When K10Pd5Cl24 [P4/mmm] is calculated with HSEsol, the conventional cell volume is 1109 Å³ and the number of atoms in the cell is 39. We ran r²SCAN on B2 RuTi [Pm-3m] and found that its conventional cell volume (2 atoms) is 28.82 Å³ and its volume per atom is 14.41 Å³. When the uranium copper arsenide U₂Cu₄As₅ [I4/mmm, no. 139] is calculated with PBEsol+D3(BJ), the conventional cell volume is 354.1 Å³ and the number of formula units Z is 2. We ran RPBE on CdTiO2Se [P4/mmm] and found that its conventional cell volume (5 atoms) is 82.82 Å³. When the Y-Sc-Pt compound YScPt₂ [P2₁/m, no. 11] is calculated with r²SCAN, the conventional cell volume (8 atoms) is 158.6 Å³ and the volume per atom is 19.83 Å³. We ran r²SCAN on the Mn-Pd-Al compound MnPd₅Al [P4/mmm, no. 123] and found that its conventional cell volume is 108.0 Å³ and its number of formula units Z is 1. When rhombohedral KO₃I is calculated with r²SCAN, the conventional cell volume (hexagonal axes, Z = 3) is 264.6 Å³. We ran r²SCAN on Heusler Cu₂HfAl and found that its conventional cell volume (Z = 4) is 233.8 Å³. We ran r²SCAN on YCuMg14O16 [P4/mmm] and found that its conventional cell volume is 314.6 Å³ and its number of atoms in the cell is 32. We ran HSE on the silver gold tin oxide AgAuSnO₂ [C2/c, no. 15] and found that its conventional cell volume is 344.9 Å³ and its number of atoms in the cell is 20. When the Au-Ag-Bi compound AuAg₂Bi [P-6m2, no. 187] is calculated with GGA-PBE, the conventional cell volume (4 atoms) is 87.63 Å³ and the volume per atom is 21.91 Å³. We ran r2SCAN+U on Sr2CuRhO5 [Cmc21] and found that its conventional cell volume (36 atoms) is 466.2 Å³.